DFT results

Ga7Ru(BF4)8 [P1]; r2SCAN meta-GGA; unit-cell volume (48 atoms) 698.4 Å³
CsCu3SSe [Cm]; PET-OMAD-S (machine-learned potential); volume of the unit cell (12 atoms) 327.1 Å³; volume per atom 27.26 Å³
WCoCu [P3112]; DFT-LDA; unit cell volume 107.9 Å³; number of formula units Z 3
MoAl3Cu2 [P4/mmm]; EAM (force field) (remark: doubtful: it relaxed to a cell whose proportions differ from the given one's by over 8%); volume of the unit cell 93.31 Å³; number of formula units Z 1; volume per atom 15.55 Å³
BiAs3Se2Te4 [R3m]; rev-vdW-DF2; conventional cell volume (hexagonal axes) 835.2 Å³; number of formula units Z 3; volume per atom 27.84 Å³
V9Fe3Ga4 [Pm]; DFT (PBE); unit-cell volume (16 atoms) 206.7 Å³
CoB (cobalt monoboride) [Pnma]; BLYP; volume of the conventional unit cell 64.42 Å³; number of atoms in the cell 8
Sr3PbSe4 [P4/mmm]; SevenNet-0+D3(BJ) (machine-learned potential); unit cell volume (Z = 1) 238.2 Å³
PbRu2O6 [P-31m]; HSEsol; unit-cell volume (Z = 1) 116.0 Å³
Pd6SiGe2 [P3]; MACE-MPA-0 (machine-learned potential); unit cell volume 136.8 Å³; number of formula units Z 1
Ta2V3Mn [R-3m]; BEEF-vdW; volume of the unit cell (hexagonal axes, 18 atoms) 263.7 Å³
MgZnO2 [P3m1]; RPBE; conventional cell volume 50.71 Å³; number of formula units Z 1; volume per atom 12.68 Å³
Ti2Ru3Ni2Al3 [P4mm]; DFT (PBEsol); unit cell volume 131.2 Å³; number of formula units Z 1
CuMnF4 [P-1]; r2SCAN+rVV10; unit cell volume (12 atoms) 143.8 Å³
Pt2PdAl [Fmmm]; DFT (PBEsol); cell volume V 462.2 Å³; number of atoms in the cell 32
NbSe2H [R3m]; vdW-DF; cell volume V (hexagonal axes) 227.3 Å³; number of formula units Z 3